Simulation summary

Mg₄HgS₅ (R3m) by r2SCAN -> unit cell volume (hexagonal axes) 700.2 Å³, number of formula units Z 3, volume per atom 23.34 Å³
HfNbN (P4/nmm) by PBEsol -> unit cell volume 82.74 Å³, number of formula units Z 2, volume per atom 13.79 Å³
VNbCN (Pmm2) by LDA -> unit cell volume 89.23 Å³, number of formula units Z 2, volume per atom 11.15 Å³
YGaV2O8 (I-4) by SevenNet-0 (machine-learned potential) -> unit cell volume 270.2 Å³, number of atoms in the cell 24
Sc₃PtGa₂Al₃ (P6̄2m) by PET-OMat-S (machine-learned potential) -> unit cell volume (9 atoms) 161.2 Å³
KBaGeP₂ (Fmmm) by r2SCAN -> unit cell volume (Z = 8) 1232 Å³, volume per atom 30.81 Å³
O3-NaRhO₂ by revPBE -> unit cell volume (hexagonal axes, 12 atoms) 138.1 Å³
MgLuZn (P-62m) by r2SCAN -> unit cell volume (Z = 3) 191.4 Å³, volume per atom 21.27 Å³